First-principles data

Q: What does r2SCAN+U give for tetragonal K2NiO10P2W [P41212, tetragonal] (remark: the magnetic order is undecided)?
A: The total magnetic moment per atom is 0.12 μB per atom.

Task: estimate the r²SCAN result for orthorhombic zirconium platinum silicide (Zr4PtSi4) [Amm2, orthorhombic].
Answer: total magnetic moment per atom 0.00 μB per atom

Task: estimate the r2SCAN+rVV10 result for rhombohedral iron aluminum telluride (FeAl2Te4) [R-3m, rhombohedral].
Answer: total magnetic moment per atom 0.00 μB per atom

Task: estimate the r2SCAN+rVV10 result for monoclinic copper magnesium aluminum telluride (CuMgAlTe3) [P21, monoclinic].
Answer: total magnetic moment per atom 0.00 μB per atom

Task: estimate the PBE+D3 result for cubic perovskite BaIrO3.
Answer: total magnetic moment per atom 0.00 μB per atom
Experiment gives BaIrO3 (9R, C2/m) a saturation moment per atom of 0.006 μB (single crystal, weak ferromagnetism, approximate, below Tc).

Task: estimate the r²SCAN result for awaruite (FeNi3) (ε_biax = +2.4% in the (001) plane, all other strains zero).
Answer: total magnetic moment per atom 1.34 μB per atom
Experiment gives unstrained FeNi3 (Cu3Au type, Pm-3m) a saturation moment per atom of 1.2 μB (0 K, ordered state).

Q: What does r2SCAN+rVV10 give for monoclinic europium yttrium telluride (EuY2Te4) [P2/m, monoclinic]?
A: The total magnetic moment per atom is 1.00 μB per atom.

Q: What does HSE06 give for triclinic Ba3O32P8PdV4 [P1, triclinic] (remark: the magnetic order is undecided)?
A: The total magnetic moment per atom is 0.08 μB per atom.

Task: estimate the r2SCAN+U+rVV10 result for cubic indium chromium oxide (In3CrO6) [Ia-3, cubic].
Answer: total magnetic moment per atom 0.00 μB per atom

Task: estimate the r²SCAN result for triclinic CrGe2La6S14 [P1, triclinic].
Answer: total magnetic moment per atom 0.00 μB per atom

Q: What does r²SCAN give for rhombohedral yttrium manganese zirconium sulfide (Y2MnZrS6) [R3, rhombohedral] ((10-10) plane strained biaxially by -1.6%)?
A: The total magnetic moment per atom is 0.50 μB per atom.

Task: estimate the LDA result for CoNiAgIr [Pmm2] (+1% uniaxial strain along [010]).
Answer: total magnetic moment per atom 0.64 μB per atom